Computed values

compound	symmetry	theory	result
orthorhombic ZnGa2Se4 (zinc selenogallate)	Pmm2	r²SCAN	max(⟨m_e*⟩, ⟨m_h*⟩) 0.77 mₑ
tetragonal SrCaPb2S4	P4/nmm	r²SCAN	max(⟨m_e*⟩, ⟨m_h*⟩) 0.31 mₑ
trigonal Mg3P2 (trimagnesium diphosphide)	P-3m1	r²SCAN	max(⟨m_e*⟩, ⟨m_h*⟩) 0.43 mₑ
orthorhombic Sr5Sb2O2	Pbam	r2SCAN+rVV10	max(⟨m_e*⟩, ⟨m_h*⟩) 0.42 mₑ
orthorhombic BaHfSeS2	Pnma	r²SCAN	max(⟨m_e*⟩, ⟨m_h*⟩) 1.14 mₑ
monoclinic SrCa(TeO3)2	P2_1/m	r²SCAN	max(⟨m_e*⟩, ⟨m_h*⟩) 1.58 mₑ; electron–hole mass asymmetry (larger mean mass divided by smaller) 1.15
tetragonal ordered In0.25Al0.75Sb	I-42m	r2SCAN+rVV10	max(⟨m_e*⟩, ⟨m_h*⟩) 0.38 mₑ